Simulation summary

| Formula | Symmetry | System | Method | Remark | Result |
|---|---|---|---|---|---|
| cubic CoCu<sub>4</sub>In | #216 | (001) in-plane biaxial strain of +0.8% | PBEsol+DMFT | doubtful: the result may have an error that comes from the set-up or the analysis | Sommerfeld coefficient γ 46.422 mJ/(mol K²) |
| rhombohedral Ga<sub>7</sub>In<sub>12</sub>Mg | #148 | - | r2SCAN meta-GGA | - | atomisation energy per atom 2.49 eV per atom; density of states at the Fermi energy 0.40 per eV per atom; bare Sommerfeld coefficient 18.8 mJ/(mol K²); ρ 6.68 g cm⁻³ |
| glassy Zr<sub>0.32</sub>Ta<sub>0.27</sub>Al<sub>0.26</sub>Hf<sub>0.15</sub>O<sub>2</sub> | - | - | r2SCAN+rVV10 | a learned potential made the glass | S<sub>vib</sub>(300 K) 2.19 k_B per atom; zero-point vibrational energy 74.6 meV/atom |
| ZrTi2O | Cmmm | - | r2SCAN, harmonic | - | band-edge frequency ratio f<sub>upper</sub>/f<sub>lower</sub> of the first phononic bandgap calculated with r2SCAN (1 if no gap exists) 1.05; E<sub>ZPE</sub> (r2SCAN) 51.0 meV/atom; S<sub>vib</sub>(298 K, r2SCAN) 89.2 J/(mol K) |